We ran B3LYP on the Na_Mg defect in MoMgF5 in C2/c (1 in every 4 substituted) (remark: not the ground state; doubtful: the k-mesh, or the interpolation on it, may be too coarse) and found that its calculated largest gap near E_F is 1.983 eV and its calculated energy separation between the highest filled and lowest empty states is 0.574 eV.
We ran DFT (r2SCAN) on BiYRa2O6 in Fm-3m and found that its maximum oxygen nuclear quadrupole resonance (NQR) frequency is 1.54 MHz.
We ran the study of a defect (r2SCAN, against HSE06's band edges) on Ge vacancy in Ca2Ge7O16 in P-4b2 and found that its ΔE_f of the defect at midgap under optimal growth conditions for its formation is 4.30 eV.
We ran r2SCAN with HSE06's shift on amorphous In59Sn31Al10 oxide (remark: a learned potential made the glass) and found that its refractive index at 633 nm is 2.066.
When Na10O3Cl4 in I4/mmm is calculated with r2SCAN shifted to the HSE06 gap, the lowest photon energy with direct absorption coefficient α_dir ≥ 1 μm⁻¹ is 3.60 eV, the calculated energy difference ΔE (absorption onset minus band gap) is 0.03 eV, the lowest photon energy with direct absorption coefficient α_dir ≥ 10 μm⁻¹ is 5.46 eV, the absorption coefficient at 589 nm from direct transitions is 0.00 per μm and the theoretical maximum power conversion efficiency of a 0.5 μm thick solar cell from direct absorption is 0.9 %.
We ran DFT (r2SCAN) on VZrTbO6 in P2/c (remark: 4f moments left out) and found that its magnetic moment is 0.00 μB per atom.
We ran DFT (PBEsol) on ZnK2Cs2As2 in R-3m and found that its minimum optical phonon frequency ω_min at the Γ point (imaginary modes negative) is 33.89 1/cm.
We ran DFT (r2SCAN) on Co3MgB2 in P6/mmm and found that its width of the hyperbolic region is 0.00 eV and its average interband ε₂ between 800 and 2500 nm is 26.
When a disordered solid solution of Cu2CdSnSe0.417S3.583 in I-42m is calculated with hybrid DFT (HSE06), the calculated E_g^SOC is 1.02 eV and the calculated band-gap bowing is 0.02 eV.
We ran DFT (r2SCAN) on ZnRuY2 in P4/mmm and found that its bare plasma frequency ω_pl is 5.18 eV, its rms Fermi velocity ⟨v_F²⟩^(1/2) is 5.80 ×10⁵ m/s, its interconnect figure of merit ρλ is 11.1 ×10⁻¹⁶ Ω m², its lowest free-carrier plasma energy is 5.15 eV, its largest principal plasma frequency is 5.24 eV and its resistivity–mean free path product along the best axis is 10.8 ×10⁻¹⁶ Ω m².
We ran r2SCAN+rVV10 on SnGeS2 in P2_1/m and found that its rigidity modulus is 21.9 GPa, its modulus of elasticity is 53.0 GPa, its Poisson ratio is 0.21, its ρ is 4.63 g/cm3, its inverse volume compressibility is 27.5 GPa and its universal anisotropic index is 1.8.
When hole self-trapping in C22H12N4 in P-1 is calculated with r2SCAN+rVV10, the polaron stabilization energy is 0.15 eV, the trap level above the valence band edge is 0.36 eV and the strain energy of the distorted lattice is 0.21 eV.
When Co2Mg3Sc4 in P2/m is calculated with DFT (r2SCAN), the second-order elastic constant C44 is 36.2 GPa, the second-order elastic constant C55 is 46.2 GPa, the second-order elastic constant C66 is 27.7 GPa, the second-order elastic constant C15 is 8.0 GPa, the second-order elastic constant C25 is 3.8 GPa and the second-order elastic constant C35 is -7.9 GPa.
We ran DFT (r2SCAN) on SrMg4Sn2 in P42/mnm and found that its interband part of Im ε(ω) at a photon energy of 0.5 eV is 34, its interband part of Im ε(ω) at a photon energy of 0.75 eV is 30, its interband part of Im ε(ω) at a photon energy of 1 eV is 25, its interband part of Im ε(ω) at a photon energy of 1.25 eV is 21, its interband part of Im ε(ω) at a photon energy of 1.5 eV is 30 and its interband part of Im ε(ω) at a photon energy of 2 eV is 26.
When C6H11NSe5 in P1 (pressurized to 8 GPa) is calculated with DFT (LDA), the calculated minimum direct energy gap is 1.102 eV.
We ran DFT (r2SCAN) on GaCu2NiLa in Imm2 and found that its principal component of the electric field gradient at the lanthanum site is 4.26 ×10²¹ V/m², its quadrupole asymmetry parameter for lanthanum is 0.56, its unsigned quadrupole coupling constant (QCC) of La is 21.2 MHz, its maximum lanthanum nuclear quadrupole resonance (NQR) frequency is 4.39 MHz, its principal component of the electric field gradient at the nickel site is -2.57 ×10²¹ V/m² and its quadrupole asymmetry parameter for nickel is 0.43.
We ran DFT (r2SCAN) on FeCrVNb in F-43m and found that its Fe 3d orbital occupancy per atom is 6.7 and its occupied Fe 3d band center relative to the Fermi level is -2.64 eV.
When In2O5As in P-1 is calculated with DFT (r2SCAN), the density of states effective mass for electrons is 1.0 m₀, the effective density of states for electrons at room temperature is 2.6e+19 cm⁻³, the ΔE to next CB is 1.79 eV, the hole effective mass is 3.0 m₀, the m*_DOS,h is 6.1 m₀ and the valence band effective density of states N_v at room temperature is 3.7e+20 cm⁻³.
We ran DFT (r2SCAN) on MgInRhO4 in P4122 (at 600 K) and found that its percentage ratio of third-order to harmonic forces under classical thermal sampling is 22, its four-phonon share of heat-carrying phonon scattering in per cent is 6 and its percentage contribution of tunneling to thermal conductivity is 5.
When alpha-Ti in P6_3/mmc is calculated with DFT (r2SCAN), the compressive thermal stress along a per unit temperature rise in a fixed cell at room temperature is 2.8 MPa/K, the ∂P_b/∂T at constant strain at room temperature is 2.8 MPa/K and the temperature derivative of thermal pressure in the c direction at room temperature is 2.1 MPa/K.
We ran DFT (r2SCAN) on Pd2IrMg3La3 in P-62m and found that its second-order elastic constant C11 is 85.0 GPa, its second-order elastic constant C12 is 53.0 GPa, its second-order elastic constant C13 is 58.1 GPa, its second-order elastic constant C33 is 99.5 GPa and its second-order elastic constant C44 is 30.9 GPa.
When Mg3HgS2Te2 in P3m1 is calculated with DFT (LDA), the formation enthalpy is -0.90 eV/atom.
We ran r2SCAN shifted to the HSE06 gap on TlGdP2O8 in I-4m2 and found that its lowest photon energy with direct absorption coefficient α_dir ≥ 1 μm⁻¹ is 3.90 eV, its calculated energy difference ΔE (absorption onset minus band gap) is 0.47 eV, its lowest photon energy with direct absorption coefficient α_dir ≥ 10 μm⁻¹ is 4.45 eV, its absorption coefficient at 589 nm from direct transitions is 0.00 per μm and its theoretical maximum power conversion efficiency of a 0.5 μm thick solar cell from direct absorption is 0.3 %.
We ran DFT (r2SCAN) on CrSbS4 in C2/m and found that its average spin moment per Cr atom including induced moments is 2.91 Bohr magnetons.